DFT results

formula & space group & method & Eg^dir − Eg (HSE06+SOC) [eV] \\
\hline
PbBi2Se4 & R-3m & HSE06 with spin-orbit coupling & 0.00 \\